Computed values

r2SCAN+rVV10 gives a random solid solution of CdZnSe (Cd content 36.4%) in P63mc, #186 an alloy formation energy relative to the end members of 10.7 meV atom⁻¹, a mixing enthalpy interaction parameter of 0.093 eV per shared site, a theoretical density of 5.48 g/cm³ and a relative excess volume V^E/V_Vegard of -0.3 %. r2SCAN+rVV10 predicts that F6Hg2TcTl in P21/m, #11 has an energy above the convex hull of 67 meV atom⁻¹, a cohesive energy Ec of 3.44 eV/atom, a theoretical density of 6.92 g/cm³ and a formation energy per atom including spin-orbit coupling of -1.834 eV/atom. r2SCAN+rVV10 with HSE06 band edges predicts that cubic YPd3 (111) deposited on hexagonal MoSe2 (0001) (remark: this method failed a lab check: a barrier's change between two metals on one substrate) has an electron injection barrier of 0.468 eV and a hole injection barrier of 0.934 eV. r2SCAN gives AlCa6Mg5 in Immm, #71 a B0 of 28 GPa. r2SCAN+U+rVV10 gives F7FeGe in P21/c, #14 a maximum local magnetic moment of 4.06 μB, a magnetisation μ0M of 0.00 T and an energy gain of the FM state over the most stable alternative spin configuration of -91 meV per magnetic atom. r2SCAN+U+rVV10 predicts that Cl8V3 in C2/m, #12 has a total magnetic moment per atom of 0.64 μB per atom. r2SCAN predicts that ordered ScSe0.5S0.5 in P63/mmc, #194 has a real relative permittivity (n² − k²) at 633 nm of -7.7 and an imaginary part of the dielectric function at 633 nm of 12. r2SCAN predicts that Be2C in Fm-3m, #225 has a nearest-neighbour Be–C distance of 1.87 angstrom. LDA gives S2Se2TeTi in P-1, #2 a density of states N(E) averaged over approximately EF ± 0.4 eV of 0.310 states/eV per atom. r2SCAN + spin-orbit coupling gives p-type transport in Hf2O7Sr3 in Ccce, #68 an absolute Seebeck coefficient S(T = 300 K) at doping level N = 1e+18 cm⁻³ of 628 μV/K, an absolute Seebeck coefficient S(T = 300 K) at doping level N = 1e+19 cm⁻³ of 431 μV/K, an absolute Seebeck coefficient S(T = 300 K) at doping level N = 1e+20 cm⁻³ of 244 μV/K and an absolute Seebeck coefficient S(T = 300 K) at doping level N = 1e+21 cm⁻³ of 108 μV/K. r2SCAN+rVV10 gives I3InO9 in R-3, #148 a square root of the per-axis mean-square displacement (MSD) of In at 0 K of 0.037 angstrom, a square root of the per-axis mean-square displacement (MSD) of I at 0 K of 0.037 angstrom and a square root of the per-axis mean-square displacement (MSD) of O at 0 K of 0.065 angstrom. r2SCAN gives Al13Ba7 in P-3m1, #164 a perceptual lightness L* of 79, an a* value of -2, a b* of -1 and a CIE 1976 a,b chroma of 2. r2SCAN predicts that MoTi3 in Immm, #71 has a root-mean-square band velocity at EF of 3.07 10⁵ m/s, an ωp,a of 4.40 eV, a plasma frequency along the b axis of 4.95 eV and a c-axis plasma frequency of 3.36 eV. WC gives a CaLa(110) slab in P4/nmm, #129 (7.9 Å film) a density of states N(E) averaged over approximately EF ± 0.2 eV of 1.488 states/eV per atom. PBEsol predicts that the (110) surface of Cs2SrSn2S4 in C2/m (7.9 Å film) has a surface energy γ of 0.23 J/m2. r2SCAN gives Ti2VCoZnSi in P4/nmm a ΔEf of -0.36 eV/atom.